compound, space group, theory, result
MgZrAgIn, Pmmm, r2SCAN meta-GGA, Zr-4d N(EF) per eV per Zr atom 1.42; Ag-4d N(EF) per eV per Ag atom 0.094; In-5s N(EF) per eV per In atom 0.011; In-5p N(EF) per eV per In atom 0.31
Pd2Cu, P6_3/mmc, r2SCAN meta-GGA, Pd-4d N(EF) per eV per Pd atom 1.29; Cu-3d N(EF) per eV per Cu atom 0.60